crystal & space group & functional & net moment per formula unit [μB] \\
\hline
Cu$_2$HgSiTe$_2$S$_2$ & C2 & r2SCAN+rVV10 & 0.00 \\